Simulation summary

monoclinic CuBaBSe₃ [C2/m, monoclinic] / r2SCAN+rVV10 / mean electron effective mass: 0.47 electron masses
Zr₀.₇₇Nb₀.₂₃O₂.₁₁₅ glass / r2SCAN+rVV10 (remark: a learned potential made the glass) / Cahill-Pohl minimum thermal conductivity at 300 K: 1.0 W/(m K) / Cahill-Pohl minimum thermal conductivity at high temperature: 1.2 W/(m K) / longitudinal speed of sound: 5.73 km/s / transverse speed of sound: 2.93 km/s